[DFT (r2SCAN)] Fe4AgAl5 (space group P4/mmm): Fe 3d electron count per atom (filled states) = 7.0, occupied Fe 3d band center relative to the Fermi level = -2.23 eV, Ag 4d electron count per atom (filled states) = 9.7, occupied Ag 4d band center relative to the Fermi level = -6.15 eV, Al 3p electron count per atom (filled states) = 2.4, occupied Al 3p band center relative to the Fermi level = -4.20 eV
[DFT (r2SCAN)] Ca2MgPd3Sn4 (space group P-4m2): Pd 4d electron count per atom (filled states) = 9.4, occupied Pd 4d band center relative to the Fermi level = -3.27 eV, Sn 5s electron count per atom (filled states) = 1.5, occupied Sn 5s band center relative to the Fermi level = -7.50 eV, Sn 5p electron count per atom (filled states) = 3.2, occupied Sn 5p band center relative to the Fermi level = -2.62 eV
[DFT (r2SCAN)] Al₃Ni₂Ti₃ (space group P-62m): Ti 3d electron count per atom (filled states) = 2.9, occupied Ti 3d band center relative to the Fermi level = -2.06 eV, Ni 3d electron count per atom (filled states) = 8.8, occupied Ni 3d band center relative to the Fermi level = -2.70 eV, Al 3p electron count per atom (filled states) = 2.5, occupied Al 3p band center relative to the Fermi level = -3.10 eV
[DFT (r2SCAN)] Ta2PtAl (space group P4mm): Ta 5d electron count per atom (filled states) = 4.0, occupied Ta 5d band center relative to the Fermi level = -2.11 eV, Pt 5d electron count per atom (filled states) = 9.0, occupied Pt 5d band center relative to the Fermi level = -4.46 eV, Al 3p electron count per atom (filled states) = 2.3, occupied Al 3p band center relative to the Fermi level = -4.35 eV
[DFT (r2SCAN)] GaInAg₄ (space group C2/m): Ag 4d electron count per atom (filled states) = 9.8, occupied Ag 4d band center relative to the Fermi level = -5.08 eV, In 5s electron count per atom (filled states) = 1.3, occupied In 5s band center relative to the Fermi level = -5.76 eV, In 5p electron count per atom (filled states) = 2.4, occupied In 5p band center relative to the Fermi level = -3.32 eV
[DFT (r2SCAN)] AlCrTaC (space group P6₃mc): C 2p electron count per atom (filled states) = 3.3, occupied C 2p band center relative to the Fermi level = -4.78 eV
[DFT (r2SCAN)] InPd₂Ca₅ (space group I4/mcm): Pd 4d electron count per atom (filled states) = 9.7, occupied Pd 4d band center relative to the Fermi level = -2.94 eV, In 5s electron count per atom (filled states) = 1.7, occupied In 5s band center relative to the Fermi level = -5.23 eV, In 5p electron count per atom (filled states) = 3.7, occupied In 5p band center relative to the Fermi level = -1.04 eV
[DFT (r2SCAN)] BiRh₄La₂As₃ (space group P-4m2): Bi 6s electron count per atom (filled states) = 1.7, occupied Bi 6s band center relative to the Fermi level = -11.49 eV, Bi 6p electron count per atom (filled states) = 3.0, occupied Bi 6p band center relative to the Fermi level = -4.05 eV, As 4s electron count per atom (filled states) = 1.6, occupied As 4s band center relative to the Fermi level = -11.75 eV
[DFT (r2SCAN)] ScAl7N8 (space group Cm): Sc 3d electron count per atom (filled states) = 1.4, barycentre of the filled part of the Sc 3d band referenced to the valence band edge E_v = -1.81 eV, Al 3p electron count per atom (filled states) = 0.8, barycentre of the filled part of the Al 3p band referenced to the valence band edge E_v = -2.80 eV, N 2p electron count per atom (filled states) = 4.6, barycentre of the filled part of the N 2p band referenced to the valence band edge E_v = -2.03 eV
[DFT (r2SCAN)] PdPb2 (space group I4/mcm): Pd 4d electron count per atom (filled states) = 9.4, occupied Pd 4d band center relative to the Fermi level = -2.95 eV, Pb 6s electron count per atom (filled states) = 1.7, occupied Pb 6s band center relative to the Fermi level = -8.23 eV, Pb 6p electron count per atom (filled states) = 2.2, occupied Pb 6p band center relative to the Fermi level = -2.99 eV
[DFT (r2SCAN)] SnGa₂In₅ (space group P-1): In 5s electron count per atom (filled states) = 1.2, occupied In 5s band center relative to the Fermi level = -4.76 eV, In 5p electron count per atom (filled states) = 1.7, occupied In 5p band center relative to the Fermi level = -3.63 eV, Ga 4s electron count per atom (filled states) = 1.2, occupied Ga 4s band center relative to the Fermi level = -5.60 eV
[DFT (r2SCAN)] Cs₃BO₃ (space group Pbam): Cs 5p electron count per atom (filled states) = 5.9, barycentre of the filled part of the Cs 5p band referenced to the valence band edge E_v = -8.26 eV, B 2p electron count per atom (filled states) = 1.1, barycentre of the filled part of the B 2p band referenced to the valence band edge E_v = -3.51 eV, O 2p electron count per atom (filled states) = 5.2, barycentre of the filled part of the O 2p band referenced to the valence band edge E_v = -2.01 eV
[DFT (r2SCAN)] MnCoNiGe (space group F-43m): Ge 4s electron count per atom (filled states) = 1.5, occupied Ge 4s band center relative to the Fermi level = -10.39 eV, Ge 4p electron count per atom (filled states) = 3.4, occupied Ge 4p band center relative to the Fermi level = -4.96 eV
[DFT (r2SCAN)] Ti4CSe5 (space group C2/m): Ti 3d electron count per atom (filled states) = 2.8, occupied Ti 3d band center relative to the Fermi level = -2.67 eV, C 2p electron count per atom (filled states) = 3.5, occupied C 2p band center relative to the Fermi level = -3.41 eV, Se 4p electron count per atom (filled states) = 4.5, occupied Se 4p band center relative to the Fermi level = -3.05 eV
[DFT (r2SCAN)] YSeS (space group P2₁/c): Y 4d electron count per atom (filled states) = 1.8, Se 4p electron count per atom (filled states) = 4.3, occupied Se 4p band center relative to the Fermi level = -4.13 eV, S 3p electron count per atom (filled states) = 4.8, occupied S 3p band center relative to the Fermi level = -3.62 eV
[r2SCAN+rVV10] Cd₂HgCs₂Se₄ (space group C2/m): Se 4p electron count per atom (filled states) = 5.1, barycentre of the filled part of the Se 4p band referenced to the valence band edge E_v = -2.01 eV
[DFT (r2SCAN)] La2Ni3Si2 (space group C2/m): La 5d electron count per atom (filled states) = 2.4, occupied La 5d band center relative to the Fermi level = -2.08 eV, La 4f electron count per atom (filled states) = 0.2, occupied La 4f band center relative to the Fermi level = -1.61 eV, Ni 3d electron count per atom (filled states) = 8.9, occupied Ni 3d band center relative to the Fermi level = -1.99 eV
[r2SCAN+rVV10] KAg3Po2 (space group C2/m): K 3p electron count per atom (filled states) = 6.0, occupied K 3p band center relative to the Fermi level = -14.88 eV, Ag 4d electron count per atom (filled states) = 9.9, occupied Ag 4d band center relative to the Fermi level = -4.50 eV, Po 6p electron count per atom (filled states) = 4.8, occupied Po 6p band center relative to the Fermi level = -2.54 eV
[r2SCAN+rVV10] CeLi₃Cl₇ (space group Cm): Ce 5d electron count per atom (filled states) = 1.9, Ce 4f electron count per atom (filled states) = 0.9, barycentre of the filled part of the Ce 4f band referenced to the valence band edge E_v = -0.95 eV, Cl 3p electron count per atom (filled states) = 5.5, barycentre of the filled part of the Cl 3p band referenced to the valence band edge E_v = -1.37 eV
[r2SCAN+rVV10] cubic K2SnBr6 (space group Fm-3m): K 3p electron count per atom (filled states) = 6.0, barycentre of the filled part of the K 3p band referenced to the valence band edge E_v = -12.45 eV, Sn 5s electron count per atom (filled states) = 1.2, barycentre of the filled part of the Sn 5s band referenced to the valence band edge E_v = -7.53 eV, Sn 5p electron count per atom (filled states) = 1.9, Br 4p electron count per atom (filled states) = 5.4
[DFT (r2SCAN)] InPt₂Sc₆ (space group Immm): In 5p electron count per atom (filled states) = 3.0, occupied In 5p band center relative to the Fermi level = -2.02 eV
[r2SCAN+rVV10] C₂₇H₂₉NO₆S (space group P1): C 2p electron count per atom (filled states) = 2.8, barycentre of the filled part of the C 2p band referenced to the valence band edge E_v = -4.94 eV, H 1s electron count per atom (filled states) = 0.7, barycentre of the filled part of the H 1s band referenced to the valence band edge E_v = -5.58 eV, O 2p electron count per atom (filled states) = 4.5, barycentre of the filled part of the O 2p band referenced to the valence band edge E_v = -3.79 eV
[DFT (r2SCAN)] GaInIr (space group Pnma): Ir 5d electron count per atom (filled states) = 8.1, occupied Ir 5d band center relative to the Fermi level = -2.77 eV, In 5s electron count per atom (filled states) = 1.0, occupied In 5s band center relative to the Fermi level = -5.93 eV, In 5p electron count per atom (filled states) = 1.9, occupied In 5p band center relative to the Fermi level = -4.05 eV
[DFT (r2SCAN)] InZnZr (space group Amm2): In 5p electron count per atom (filled states) = 2.5, occupied In 5p band center relative to the Fermi level = -2.93 eV
[DFT (r2SCAN)] Ba2Pd6SbP (space group R-3m): Ba 5p electron count per atom (filled states) = 6.0, occupied Ba 5p band center relative to the Fermi level = -13.72 eV, Pd 4d electron count per atom (filled states) = 9.4, occupied Pd 4d band center relative to the Fermi level = -2.84 eV, Sb 5s electron count per atom (filled states) = 1.5, occupied Sb 5s band center relative to the Fermi level = -10.34 eV
[DFT (r2SCAN)] RhNiP (space group P4/nmm): Ni 3d electron count per atom (filled states) = 8.8, occupied Ni 3d band center relative to the Fermi level = -2.70 eV, Rh 4d electron count per atom (filled states) = 8.3, occupied Rh 4d band center relative to the Fermi level = -3.04 eV, P 3p electron count per atom (filled states) = 3.6, occupied P 3p band center relative to the Fermi level = -6.02 eV
[DFT (r2SCAN)] Ga₂Zn₂Ag₅ (space group P-1): Ag 4d electron count per atom (filled states) = 9.8, occupied Ag 4d band center relative to the Fermi level = -5.33 eV, Zn 3d electron count per atom (filled states) = 10, occupied Zn 3d band center relative to the Fermi level = -7.84 eV, Ga 4s electron count per atom (filled states) = 1.4, occupied Ga 4s band center relative to the Fermi level = -6.35 eV
[r2SCAN+U] Cu2(SeO3)2·H2O (space group P21/c): O 2p electron count per atom (filled states) = 5.0, barycentre of the filled part of the O 2p band referenced to the valence band edge E_v = -3.06 eV
[DFT (r2SCAN)] Li₈Sb₂Te (space group Immm): Te 5p electron count per atom (filled states) = 5.3, barycentre of the filled part of the Te 5p band referenced to the valence band edge E_v = -3.00 eV
[DFT (r2SCAN)] Ni₃As (space group Cmcm): Ni 3d electron count per atom (filled states) = 8.9, occupied Ni 3d band center relative to the Fermi level = -2.03 eV, As 4s electron count per atom (filled states) = 1.7, occupied As 4s band center relative to the Fermi level = -12.54 eV, As 4p electron count per atom (filled states) = 3.8, occupied As 4p band center relative to the Fermi level = -5.29 eV
[DFT (r2SCAN)] AlPdY₂ (space group Fm-3m): Y 4d electron count per atom (filled states) = 2.0, occupied Y 4d band center relative to the Fermi level = -2.12 eV, Pd 4d electron count per atom (filled states) = 9.3, occupied Pd 4d band center relative to the Fermi level = -3.12 eV, Al 3p electron count per atom (filled states) = 2.5, occupied Al 3p band center relative to the Fermi level = -1.81 eV
[DFT (r2SCAN)] HfGe₂O₆ (space group C2/c): O 2p electron count per atom (filled states) = 5.0, barycentre of the filled part of the O 2p band referenced to the valence band edge E_v = -2.03 eV